Calculations on ferroselite (FeSe₂) with HSEsol yield a net spin moment of 0.00 μ_B/atom.